DFT results

Calculations on Ir4Pd5 (I4/mmm, #139) with HSE06 yield a conventional cell volume (18 atoms) of 257.8 Å³. With rVV10, we obtain for Ge2H8NO2P (P2_1/c, #14) (remark: doubtful: it relaxed to a cell whose proportions differ from the given one's by over 8%) a conventional cell volume (56 atoms) of 666.3 Å³. With LDA, we obtain for Rb2TcCl2Br4 (I4/mmm) a conventional cell volume of 474.7 Å³ and a number of atoms in the cell of 18. With PET-OMAD-S (machine-learned potential), we obtain for CdHg2ZnS4 (C2) a conventional cell volume of 375.3 Å³ and a number of formula units Z of 2. With LDA, we obtain for β′-AgZn a conventional cell volume (2 atoms) of 29.20 Å³. With r2SCAN+rVV10, we obtain for C16H14INO (P21) a conventional cell volume of 704.9 Å³ and a number of atoms in the cell of 66. Calculations on Hg3Zn2CdS3Se3 (P31m, #157) with PBEsol yield a conventional cell volume of 296.4 Å³ and a number of atoms in the cell of 12. Calculations on MgZn2-type ScOs2 with HSEsol yield a conventional cell volume (12 atoms) of 192.8 Å³. Calculations on Ta(BF4)F4 (I-42m, #121) with r2SCAN+rVV10 yield a conventional cell volume of 238.4 Å³, a number of atoms in the cell of 20 and a volume per atom of 11.92 Å³. Calculations on CaZrTi2O7 (C2, #5) with HSE06 yield a conventional cell volume (Z = 2) of 309.0 Å³. Calculations on Al4SnSiS2 (I-4, #82) with PET-OMat-S (machine-learned potential) yield a conventional cell volume of 378.6 Å³, a number of atoms in the cell of 16 and a volume per atom of 23.67 Å³. With PBEsol, we obtain for GaAl2B2Sb5 (R3m, #160) a conventional cell volume (hexagonal axes, 60 atoms) of 1467 Å³ and a volume per atom of 24.45 Å³. Calculations on Zr4AlC2Sb (P-6m2, #187) with LDA yield a conventional cell volume of 135.9 Å³, a number of atoms in the cell of 8 and a volume per atom of 16.99 Å³. Calculations on sodium bismuth sulfide (Fd-3m, #227) with r2SCAN+rVV10 yield a conventional cell volume (64 atoms) of 1499 Å³. Calculations on VS2N3Cl2 (P-1, #2) with HSE06+D3 yield a conventional cell volume (Z = 2) of 310.0 Å³. Calculations on Cd3SSe2 (P3m1, #156) with r2SCAN yield a conventional cell volume (Z = 2) of 332.1 Å³ and a volume per atom of 27.67 Å³. With PBEsol, we obtain for MgCdGeSiO6 (R3, #146) a conventional cell volume (hexagonal axes) of 303.1 Å³ and a number of formula units Z of 3. With MACE-MPA-0 (machine-learned potential), we obtain for InAl3P2Sb2 (Pm, #6) a conventional cell volume (8 atoms) of 207.7 Å³. With HSE06, we obtain for TmCuO2 (P6_3/mmc, #194) a conventional cell volume of 117.2 Å³ and a number of formula units Z of 2. Calculations on ZnPt (P-6m2) with PBEsol yield a conventional cell volume of 28.61 Å³, a number of formula units Z of 1 and a volume per atom of 14.30 Å³. Calculations on PtNiSi2 (Pmn2_1, #31) with LDA yield a conventional cell volume of 106.1 Å³, a number of formula units Z of 2 and a volume per atom of 13.27 Å³. Calculations on CdGaSbSe (R3m, #160) with PET-OMAD-S (machine-learned potential) yield a conventional cell volume (hexagonal axes) of 339.7 Å³, a number of formula units Z of 3 and a volume per atom of 28.31 Å³. With HSE06, we obtain for SrLa2Y2Al2SiO12 (I4_1/acd, #142) a conventional cell volume of 2165 Å³, a number of formula units Z of 8 and a volume per atom of 13.53 Å³. With MACE-MPA-0 (machine-learned potential), we obtain for CoMnCr4Se8 (F-43m, #216) (remark: not the ground state) a conventional cell volume (56 atoms) of 1170 Å³ and a volume per atom of 20.90 Å³. With MACE-MPA-0 (machine-learned potential), we obtain for HfTi2N3 (C2/m, #12) a conventional cell volume of 249.3 Å³ and a number of formula units Z of 4. Calculations on Ba2ZnPuO6 (Fm-3m, #225) with r2SCAN yield a conventional cell volume (40 atoms) of 576.0 Å³. With r2SCAN+D3(BJ), we obtain for C3H20N4Te10 (Fmm2, #42) a conventional cell volume (148 atoms) of 2765 Å³ and a volume per atom of 18.68 Å³. Calculations on AgSbTeO6 (P-31c) with r2SCAN yield a conventional cell volume of 248.2 Å³ and a number of atoms in the cell of 18. With r2SCAN+rVV10, we obtain for elpasolite Cs2NaYBr6 a conventional cell volume (Z = 4) of 1409 Å³. With Stillinger-Weber (force field), we obtain for HgZnSSe (R3m, #160) a conventional cell volume (hexagonal axes, 12 atoms) of 288.1 Å³ and a volume per atom of 24.01 Å³. With PET-OMat-S (machine-learned potential), we obtain for SnGe3 (R3m) a conventional cell volume (hexagonal axes) of 325.0 Å³ and a number of formula units Z of 3. With r2SCAN, we obtain for cesium hexachloroantimonate (R-3, #148) a conventional cell volume (hexagonal axes) of 739.2 Å³ and a number of formula units Z of 3.